Calculated properties

When IrSn (P63/mmc) is measured, a = 3.988, c = 5.567 Å (NiAs type, 298 K).
Q: What does DFT-PBEsol give for NiAs-type IrSn?
A: The mass density is 13.45 g/cm³, the mean NN distance is 2.690 Å, the length of lattice vector a is 3.980 Å, the lattice constant c is 5.597 Å and the average distance from the Ir site to its 8 nearest neighbors is 2.717 Å.

Q: What does DFT-r2SCAN give for CmPtAl (space group Pnma)?
A: The volume is 20.3 Å^3/atom.

Q: What does DFT-r2SCAN give for the lithium calcium iron nitride LiCaFeN2 (space group C2/m)?
A: The maximum local magnetic moment is 1.79 μB, the μ_0M_s is 0.00 T and the E(lowest non-FM order) − E(FM) is -365 meV per magnetic atom.

Q: What does r²SCAN+rVV10 give for BaReO3Cl3 (space group Pmn21)?
A: The E_form is -2.03 eV per atom.